{"formula": "Fm3̄m PbTe (110) on F4̄3m BeSe (110), lattice match 2", "xc": "r2SCAN+rVV10", "work of separation [J/m²]": 0.300, "shortest distance across [Å]": 2.62, "interface dipole [eV]": -0.489}
{"formula": "Pt3O8", "sg": "R-3", "xc": "r2SCAN meta-GGA", "lowest optical phonon at the zone centre (negative if imaginary) [cm⁻¹]": 158.9}
{"formula": "La₃Ni₄Cu₂", "sg": "C2/m", "xc": "r2SCAN meta-GGA", "permittivity at 633 nm (ε1)": -2.0, "permittivity at 633 nm (ε2)": 24}
{"formula": "Sr₂NiIrGe₂", "sg": "Ibam", "xc": "r2SCAN+rVV10", "unscreened plasma energy of free electrons [eV]": 2.90, "least unscreened plasma energy over polarisations [eV]": 2.57, "lowest plasmon [eV]": 13.14, "plasmonic quality −ε1/ε2 at 633 nm": 0.22, "sunlight absorbed by an opaque piece [%]": 50, "daylight through a 10 nm film [%]": 45}